compound	space group	case	functional	result
GST-124 (GeSb2Te4)	No. 160	+3% uniaxial strain along [11-20], other dimensions held	r2SCAN+rVV10	lowest zone-center optical phonon frequency (negative if imaginary) 31.50 cm⁻¹
Gd3ONSe2	No. 12	-	r2SCAN meta-GGA	cV(298 K) 0.236 J/(g K)
silicon(IV) selenide (SiSe2)	No. 72	at 2 GPa	r2SCAN+D3(BJ)	lowest zone-center optical phonon frequency (negative if imaginary) 71.37 cm⁻¹
La2Ni3P	No. 69	-	r2SCAN meta-GGA	lightness (L*) 80; a* value 1; CIE 1976 b* coordinate 3; chroma C* 4
KUCuS3	Cmcm	-	HSE06 hybrid DFT	maximum site-projected spin moment 1.869 μ_B
IrBiAs	No. 14	hole transport	HSE06 + SOC	S at carrier concentration 1e+18 cm⁻³ and T = 900 K 51 uV/K; S at carrier concentration 1e+19 cm⁻³ and T = 900 K 175 uV/K; S at carrier concentration 1e+20 cm⁻³ and T = 900 K 250 uV/K; S at carrier concentration 1e+21 cm⁻³ and T = 900 K 109 uV/K
Ti5NbC3	No. 12	-	r2SCAN meta-GGA	first-neighbor distance r(Ti–C) 2.10 Å; first-neighbor distance r(Nb–C) 2.14 Å
Hf3VC4	No. 47	on the lattice of Hf3TaC4	r2SCAN meta-GGA	avg. NN distance rNN 2.262 Å; V-site bond length averaged over the 6 nearest neighbours 2.253 Å